Calculated properties

When the (01-15) Nb2TiC2 surface (R-3m) is calculated with GGA-PBEsol, the surface energy per unit area is 2.37 J/m².
When IrAg3F7 (Cm) is calculated with r2SCAN shifted to the HSE06 gap, the refractive index extrapolated to infinite wavelength is 1.94, the high-frequency dielectric constant ε_∞ is 3.76, the n at 589 nm is 2.22, the Δn (long-wavelength limit) is 0.131, the birefringence Δn at 589 nm is 0.489 and the photon energy hν at the 1 per micron onset of direct absorption is 1.80 eV.
When the (11-3) ordered PbSn0.5Ge0.5Te2 surface (Cm) is calculated with r²SCAN, the surface energy per unit area is 0.22 J/m².
We ran r2SCAN+rVV10 on RhCu2Br6 (C2/m) and found that its E_f is -0.45 eV atom⁻¹.
We ran r2SCAN+rVV10 on C20H14N6PdS4 (P-1) and found that its Pd 4d orbital occupancy per atom is 9.0, its barycentre of the filled part of the Pd 4d band referenced to the valence band edge E_v is -2.97 eV, its C 2p orbital occupancy per atom is 2.5, its barycentre of the filled part of the C 2p band referenced to the valence band edge E_v is -6.38 eV, its N 2p orbital occupancy per atom is 3.2 and its barycentre of the filled part of the N 2p band referenced to the valence band edge E_v is -5.13 eV.
When P6/mmm SrAg5(10-10) on a Pnma GeS(100) substrate is calculated with r2SCAN+rVV10 (remark: this method failed a lab check: work of separation), the interfacial work of separation is 0.93 J/m².
When recoil-free γ-ray resonance absorption by gadolinium-155 in TaGdCa2O6 (Pc) is calculated with r²SCAN, the Gd Mössbauer isomer shift with respect to a source in SmPd3 is 0.54 mm/s, the quadrupole coupling eQV_zz at the Gd site is -8.14 mm/s, the electric field gradient V_zz at Gd is -18.5 ×10²¹ V/m² and the asymmetry parameter η of the Gd EFG tensor is 0.96.
We ran HSE on MoSc3N4 (P2/c) and found that its computed band gap is 1.27 eV.
When K2RhTe3O12 (R-3m) is calculated with r²SCAN, the electric field gradient V_zz at K is 0.35 ×10²¹ V/m², the asymmetry parameter η of the K EFG tensor is 0.22, the magnitude of the K quadrupole coupling constant is 0.512 MHz, the K NQR frequency ν_NQR (highest line) is 0.258 MHz, the electric field gradient V_zz at Rh is -16.4 ×10²¹ V/m² and the asymmetry parameter η of the Rh EFG tensor is 0.15.
When In2Ba3O6 (I4/mmm) (+1.5% shear strain between [110] and [001]) is calculated with HSE, the lowest zone-center optical phonon frequency (negative if imaginary) is 57.59 cm^-1.
We ran r2SCAN+rVV10 on P4/mmm MnAl(001) on P63/mmc BaAgP(10-10) and found that its closest atomic contact across the interface is 2.36 Å and its interfacial dipole energy is 0.54 eV.
When a random alloy of Ta0.476Nb1.524C (P-3m1) is calculated with r²SCAN, the mixing energy is -0.8 meV/atom, the interaction parameter Ω is -0.007 eV per shared site, the density is 9.45 g/cm³ and the V/V_Vegard − 1 is 0.0 %.